DFT results

[r2SCAN shifted to the HSE06 gap] Li1 Mo1 O6 P1 (space group Pbcn): n_a(589 nm) = 1.81, n_b(589 nm) = 1.89, refractive index n_c at 589 nm = 1.94